CuGeAsTe [R3m] was studied in Boltzmann equation in the hybrid HSE06, where its share of the lattice thermal conductivity that is tunnelling between modes at 300 K by the Boltzmann equation in HSE06 equals 0.43 % and its mean width of the phonons, as a share of their frequency, at 300 K by the Boltzmann equation in HSE06 equals 0.92 %.

VSe2 [R-3m] (lattice parameters set to SnSe2 values) was studied in vdW-DF-C09, where its density of states within about 0.2 eV of the Fermi level equals 1.193 states/eV per atom, its spin polarisation near the Fermi level equals 83.09 % and its largest spin moment on one atom equals 1.567 μB.

Within DFT-r2SCAN, SrCu2Zn3 [Cmcm] (remark: metallic, and in good metals electrons carry most of the heat) is found to have a bulk over shear modulus of 2.39, a longitudinal sound speed of 4.15 km/s, a transverse sound speed of 2.15 km/s, a mean sound speed of 2.41 km/s, a Debye temperature of 275 K and a minimum lattice thermal conductivity of 0.69 W/(m K).

AgGa2Al [R3m] was studied in DFT-r2SCAN (remark: elastically unstable), where its density equals 6.73 g/cm³.